r²SCAN predicts that CsLiCdO2 (#12) has a volume of the unit cell of 348.8 Å³ and a number of formula units Z of 4.
GGA-PBE gives ZnHfO3 (#8) a cell volume V of 255.2 Å³, a number of atoms in the cell of 20 and a volume per atom of 12.76 Å³.
GGA-PBE gives HfVMn (Imma) a unit cell volume of 182.4 Å³, a number of formula units Z of 4 and a volume per atom of 15.20 Å³.
GGA-PBEsol predicts that PdAg3 (#194) has a volume of the unit cell of 128.5 Å³ and a number of formula units Z of 2.
HSEsol gives Mg4ZnSe5 (#36) a unit cell volume of 1006 Å³ and a number of formula units Z of 4.
HSE06 gives Ba4C2N4Br2ICl (#1) a volume of the conventional unit cell of 383.0 Å³ and a number of formula units Z of 1.
r²SCAN+D4 gives HfMo6S14Br6Cl6 (#166) a conventional cell volume (hexagonal axes, Z = 3) of 2539 Å³.
GGA-PBEsol gives HfNi4S4 (I-42m) a volume of the conventional unit cell of 288.6 Å³ and a number of formula units Z of 2.
GGA-PBEsol predicts that MgCu2-type CaAl2 has a cell volume of 502.3 Å³, a number of atoms in the cell of 24 and a volume per atom of 20.93 Å³.
r²SCAN gives GdIr2 (Fd-3m) a cell volume V (24 atoms) of 433.0 Å³.
r²SCAN predicts that Mg3PtCu2 (#123) has a conventional cell volume (Z = 1) of 91.75 Å³.
GGA-PBEsol gives Mg3BiPAs2 (#187) a cell volume V (7 atoms) of 204.6 Å³.
PET-OMat-S (machine-learned potential) predicts that ZrHfC2 (#166) has a conventional cell volume (hexagonal axes, 12 atoms) of 153.5 Å³ and a volume per atom of 12.79 Å³.
r²SCAN+rVV10 gives HgNpSnBr6 (#149) a volume of the unit cell of 349.6 Å³, a number of formula units Z of 1 and a volume per atom of 38.84 Å³.
r²SCAN+U gives MnV5O6 (P-3m1) a volume of the unit cell of 122.2 Å³ and a number of formula units Z of 1.
r²SCAN gives beryllium silicate (#31) a unit-cell volume of 122.4 Å³ and a number of atoms in the cell of 14.